DFT results

Pt6ZnSn (P4/mmm)
functional: r2SCAN meta-GGA
energy above the convex hull: 3 meV/atom
cohesive energy E_c: 5.23 eV per atom
D(E_F): 0.74 per eV per atom
bare Sommerfeld coefficient: 14.00 mJ/(mol K²)
theoretical density: 18.1 g/cc
formation enthalpy with spin-orbit coupling: -0.352 eV per atom

PrIrP (I4_1md)
functional: r2SCAN meta-GGA
remark: 4f levels left out
energy above the convex hull: 58 meV/atom
D(E_F): 0.56 per eV per atom
bare Sommerfeld coefficient: 3.96 mJ/(mol K²)
theoretical density: 9.97 g/cc
formation enthalpy with spin-orbit coupling: -1.268 eV per atom

Sn3Se2S (Immm)
functional: r²SCAN+rVV10
energy above the convex hull: 63 meV/atom
cohesive energy E_c: 3.58 eV per atom
D(E_F): 0.012 per eV per atom
bare Sommerfeld coefficient: 0.18 mJ/(mol K²)
theoretical density: 5.83 g/cc
formation enthalpy with spin-orbit coupling: -0.419 eV per atom

ordered Zr0.8Ti0.2N (I4/m)
functional: r2SCAN meta-GGA
energy above the convex hull: 49 meV/atom
cohesive energy E_c: 7.04 eV per atom
D(E_F): 0.37 per eV per atom
bare Sommerfeld coefficient: 1.76 mJ/(mol K²)
theoretical density: 6.91 g/cc

Y6IrSi2 (P-62m)
functional: r2SCAN meta-GGA
energy above the convex hull: 64 meV/atom
cohesive energy E_c: 5.24 eV per atom
D(E_F): 0.55 per eV per atom
bare Sommerfeld coefficient: 11.70 mJ/(mol K²)
theoretical density: 5.74 g/cc
formation enthalpy with spin-orbit coupling: -0.667 eV per atom

ordered Ba0.5Sr0.5Pt (P-6m2)
functional: r2SCAN meta-GGA
energy above the convex hull: 16 meV/atom
cohesive energy E_c: 4.68 eV per atom
D(E_F): 0.23 per eV per atom
bare Sommerfeld coefficient: 1.06 mJ/(mol K²)
theoretical density: 8.79 g/cc
formation enthalpy with spin-orbit coupling: -0.827 eV per atom

Sc2Co2In (Immm)
functional: r2SCAN meta-GGA
energy above the convex hull: 106 meV/atom
cohesive energy E_c: 4.27 eV per atom
D(E_F): 0.64 per eV per atom
bare Sommerfeld coefficient: 7.60 mJ/(mol K²)
theoretical density: 6.26 g/cc

Sr4GeBi (C2/c)
functional: r2SCAN meta-GGA
energy above the convex hull: 86 meV/atom
cohesive energy E_c: 2.95 eV per atom
D(E_F): 0.23 per eV per atom
bare Sommerfeld coefficient: 3.30 mJ/(mol K²)
theoretical density: 4.48 g/cc
formation enthalpy with spin-orbit coupling: -0.717 eV per atom

Li3Tl2 (R-3m)
functional: r2SCAN meta-GGA
energy above the convex hull: 0.0 meV/atom
cohesive energy E_c: 2.05 eV per atom
D(E_F): 0.22 per eV per atom
bare Sommerfeld coefficient: 2.65 mJ/(mol K²)
theoretical density: 7.26 g/cc
formation enthalpy with spin-orbit coupling: -0.306 eV per atom

Ca3Cu4 (Cmcm)
functional: r2SCAN meta-GGA
energy above the convex hull: 9 meV/atom
cohesive energy E_c: 3.22 eV per atom
D(E_F): 0.54 per eV per atom
bare Sommerfeld coefficient: 8.89 mJ/(mol K²)
theoretical density: 4.25 g/cc

RbFeOsP2 (I-4m2)
functional: r2SCAN meta-GGA
energy above the convex hull: 0.0 meV/atom
cohesive energy E_c: 4.54 eV per atom
D(E_F): 0.51 per eV per atom
bare Sommerfeld coefficient: 6.00 mJ/(mol K²)
theoretical density: 6.39 g/cc
formation enthalpy with spin-orbit coupling: -0.475 eV per atom

Pm2Sm3PuN6 (C2/m)
functional: r2SCAN meta-GGA
remark: 4f levels left out
energy above the convex hull: 0.0 meV/atom
D(E_F): 0.28 per eV per atom
bare Sommerfeld coefficient: 8.0 mJ/(mol K²)
theoretical density: 9.21 g/cc
M_tot (excl. 4f): 4.42 μB per formula unit

ZnGa3 (P4/mmm)
functional: r2SCAN meta-GGA
energy above the convex hull: 149 meV/atom
cohesive energy E_c: 2.35 eV per atom
D(E_F): 0.37 per eV per atom
bare Sommerfeld coefficient: 3.52 mJ/(mol K²)
theoretical density: 6.55 g/cc

Ag3AlF8 (P1)
functional: r2SCAN meta-GGA
energy above the convex hull: 73 meV/atom
cohesive energy E_c: 3.69 eV per atom
D(E_F): 0.07 per eV per atom
bare Sommerfeld coefficient: 1.9 mJ/(mol K²)
theoretical density: 4.41 g/cc

CoPtGe2 (P2_1/m)
functional: r2SCAN meta-GGA
energy above the convex hull: 0.0 meV/atom
cohesive energy E_c: 4.85 eV per atom
D(E_F): 0.19 per eV per atom
bare Sommerfeld coefficient: 1.76 mJ/(mol K²)
theoretical density: 11.36 g/cc
formation enthalpy with spin-orbit coupling: -0.299 eV per atom

SrAg6As2 (P4/mmm)
functional: r2SCAN meta-GGA
energy above the convex hull: 33 meV/atom
cohesive energy E_c: 3.03 eV per atom
D(E_F): 0.30 per eV per atom
bare Sommerfeld coefficient: 6.30 mJ/(mol K²)
theoretical density: 8.15 g/cc